Calculated properties

| compound | symmetry | case | theory | remark | result |
|---|---|---|---|---|---|
| orthorhombic Ca3 Mg4 Zn4 | Immm | - | r2SCAN meta-GGA | - | wavelength of the dip in R(λ) 690 nm; reflectance at the dip 68 % |
| rhombohedral ordered Mg0.2Cd0.8Se | R3m | - | r2SCAN+rVV10 | - | heat of formation -0.87 eV per atom |
| orthorhombic Ba1 Mg1 P2 Sr1 | Cmc2_1 | evaluated at temperature T = 300 K | r2SCAN+rVV10 | - | 50% quantile of the κL-weighted phonon frequency distribution 44 1/cm; 90% quantile of the κL-weighted phonon frequency distribution 135 1/cm |
| orthorhombic C1 Co2 Ge1 Y1 | Cmcm | - | r2SCAN meta-GGA | - | volume scaling exponent of the magnetic moment 9.68; bulk modulus −V(∂P/∂V) 152 GPa |
| cubic Fe5 Sc1 | F-43m | - | r2SCAN meta-GGA | - | site-projected magnetic moment of Sc -0.55 Bohr magnetons |
| trigonal Ge1 Te1 | P3m1 | 2D slab, 2 ML | r2SCAN+rVV10 | - | cleavage energy 0.32 J/m^2 |
| zinc-blende BAs | - | silicon-on-boron substitution | HSE06 hybrid DFT | - | total spin moment for q = +1 0 Bohr magnetons |
| TlC3H2S | P-1 | holes | r2SCAN+SOC | - | thermopower S with 1e+18 carriers/cm³ at 300 K 645 μV K⁻¹; thermopower S with 1e+19 carriers/cm³ at 300 K 447 μV K⁻¹; thermopower S with 1e+20 carriers/cm³ at 300 K 252 μV K⁻¹; thermopower S with 1e+21 carriers/cm³ at 300 K 79 μV K⁻¹ |
| orthorhombic Ir3 Ru5 | Cmmm | Mössbauer signal from 99Ru nuclei | r2SCAN meta-GGA | - | mean isomer shift δ with respect to metallic ruthenium -0.07 mm/s |
| orthorhombic B1 Pd1 V1 | Cmcm | - | r2SCAN meta-GGA | - | volume per atom 11.0 Å³ per atom |
| triclinic Fe1 Mg1 O14 P4 V1 | P1 | - | r2SCAN+U | - | heat of formation -2.48 eV per atom |
| BaSrSi | Pnma | - | GGA-PBEsol | - | heat of formation -0.38 eV per atom |
| monoclinic Ag3 F7 Zn1 | Cm | - | r2SCAN shifted to the HSE06 gap | - | refractive index extrapolated to infinite wavelength 2.13; optical permittivity ε_opt 4.55; index of refraction at 589 nm 1.82; birefringence Δn at long wavelengths 0.347; birefringence at 589 nm 2.410; direct absorption onset at α = 1 μm⁻¹ 1.64 eV |
| orthorhombic Al1 Pt1 Rh1 | Pnma | - | r2SCAN meta-GGA | - | magnitude of ms(Rh) with SOC 0.15 Bohr magnetons; total spin moment M_spin with spin–orbit coupling (SOC) 0.19 μB per formula unit |
| Pbcn MgNb2O6(010) on I41/a ZrGeO4(001) | - | - | r2SCAN+rVV10 with HSE06 band edges | - | valence band offset ΔEv (positive if lower in the substrate) 0.0554 eV; conduction band offset ΔEc (positive if lower in the substrate) -0.584 eV |
| Si(111) with a Mo3Os overlayer | - | - | r2SCAN with HSE06 band edges | this method failed its lab check | electron Schottky barrier 0.48 eV; hole Schottky barrier 0.64 eV |
| Mg2CdZnSe4 | I-42m | Se vacancy, in the growth that favours it most | r2SCAN+rVV10 with HSE06 band edges | - | defect formation enthalpy with the Fermi energy at midgap 2.19 eV |
| Mo2Pd | C2/m | - | r2SCAN meta-GGA | - | volume per atom 15.4 Å³ per atom |
| orthorhombic Ce2 Co1 S5 Ti1 | Cmc2_1 | - | r2SCAN meta-GGA | - | occupied Ti 3d band centre relative to the VBM -2.66 eV; S 3p electron count per atom (filled states) 4.7; occupied S 3p band centre relative to the VBM -4.01 eV |
| wurtzite AlN | P63mc | - | r2SCAN meta-GGA | - | largest linear electro-optic coefficient 2.39 pm/V; (n³r)_max 21.6 pm/V; max. EO figure of merit n³r/εr (εr parallel to the field) 2.37 pm/V |
| rhombohedral Ba2 Rh1 Zn1 | R3m | - | r2SCAN+rVV10 | - | shear modulus 5.5 GPa; modulus of elasticity in tension 15.0 GPa; lateral contraction ratio ν 0.37; density 5.19 g/cm^3; bulk modulus −V(∂P/∂V) 16.2 GPa; AU 5.6 |
| cubic ordered Cd0.25Zn0.75Te | P-43m | cadmium monovacancy | r2SCAN+rVV10 with HSE06 band edges | - | double acceptor level (−/2−) above Ev 0.63 eV; double acceptor level (−/2−) below Ec 1.41 eV |
| tetragonal Lu2 O7 Si2 | P4_32_12 | - | r2SCAN meta-GGA | - | conduction-band effective mass parallel to the ab plane 0.55 mₑ; c-axis electron effective mass 0.42 mₑ |
| amorphous Zn69Ga20Sn11 oxide | - | - | r2SCAN+rVV10 | a learned potential made the glass | density 5.746 g/cm^3; modulus of elasticity in tension 103.016 GPa; average cation coordination 4.504; bond length (mean) 1.984 Å; per-atom formation energy -1.688 eV per atom |